{"compound": "CaScPt2Ga4", "space_group": "Amm2, #38", "method": "DFT (r2SCAN)", "unit cell volume [Å³]": 283.8, "number of atoms in the cell": 16}
{"compound": "BaSrAuZn", "space_group": "F-43m, #216", "method": "DFT (r2SCAN)", "unit cell volume (16 atoms) [Å³]": 489.0, "volume per atom [Å³]": 30.56}
{"compound": "RuCo2Ag", "space_group": "P3m1, #156", "method": "DFT (r2SCAN)", "unit cell volume (Z = 1) [Å³]": 52.93}
{"compound": "TlCu2RuCl8", "space_group": "P-1", "method": "r2SCAN+U+rVV10", "unit cell volume [Å³]": 286.7, "number of atoms in the cell": 12}
{"compound": "La2TaNbO8", "space_group": "C2", "method": "MACE-MPA-0 (machine-learned potential)", "unit cell volume [Å³]": 340.9, "number of formula units Z": 2}
{"compound": "HgGaAsS", "space_group": "R3m, #160", "method": "HISS", "unit cell volume (hexagonal axes) [Å³]": 284.4, "number of formula units Z": 3, "volume per atom [Å³]": 23.70}
{"compound": "Mg3PdCo8", "space_group": "P-4m2, #115", "method": "SevenNet-l3i5 (machine-learned potential)", "unit cell volume [Å³]": 160.1, "number of formula units Z": 1}
{"compound": "H4Si3O4", "space_group": "P2_1, #4", "method": "r2SCAN+D4", "unit cell volume [Å³]": 270.2, "number of atoms in the cell": 22, "volume per atom [Å³]": 12.28}
{"compound": "Sc5Co4Ga", "space_group": "P4/mmm, #123", "method": "DFT (r2SCAN)", "unit cell volume [Å³]": 162.3, "number of formula units Z": 1, "volume per atom [Å³]": 16.23}
{"compound": "K4IBr2Cl", "space_group": "Imma, #74", "method": "r2SCAN+rVV10", "unit cell volume [Å³]": 1149, "number of formula units Z": 4}
{"compound": "SnReS4", "space_group": "Cm, #8", "method": "rVV10", "unit cell volume (Z = 2) [Å³]": 253.5}
{"compound": "LaTeSe2O", "space_group": "P4/nmm, #129", "method": "N12", "unit cell volume [Å³]": 232.8, "number of formula units Z": 2}
{"compound": "MgTaCu2", "space_group": "Fm-3m, #225", "method": "DFT (LDA)", "unit cell volume [Å³]": 222.9, "number of formula units Z": 4}
{"compound": "Ti2WCr3", "space_group": "P4/mmm, #123", "method": "DFT (PBEsol)", "unit cell volume (6 atoms) [Å³]": 80.48, "volume per atom [Å³]": 13.41}
{"compound": "Ag2ScCl7", "space_group": "C2/c, #15", "method": "r2SCAN+rVV10", "unit cell volume [Å³]": 978.4, "number of atoms in the cell": 40, "volume per atom [Å³]": 24.46}
{"compound": "Bi2MnO6", "space_group": "P-31m, #162", "method": "r2SCAN+rVV10", "unit cell volume (Z = 1) [Å³]": 111.2}